Computed values

At the r²SCAN level, BaTaNb3O6 in I4/mmm, no. 139 shows a cell volume V of 575.8 Å³ and a number of atoms in the cell of 44.
At the vdW-DF2 level, Th2S3 in Pnma, no. 62 shows a cell volume V (Z = 4) of 511.0 Å³.
According to r²SCAN+rVV10, CsNpS2 in P63/mmc, no. 194 has a cell volume V of 242.9 Å³ and a number of formula units Z of 2.
According to GGA-PBE, PbHfO3 in I4/m, no. 87 has a cell volume V (Z = 8) of 699.3 Å³.